Calculated properties

CuGeSiP3 (Cm), Cm order with 57% unlike pairs by HSE (remark: doubtful: it includes the strain energy of another functional's geometry) => energy measured from that of the Cm ordering with an unlike-pair fraction of 71% 57.77 meV per atom